With DFT (r2SCAN), we obtain for Ti2ZrMoSe3S5 (No. 8) (remark: doubtful: it includes the strain energy of another functional's geometry) a formation energy of -1.3 eV per atom.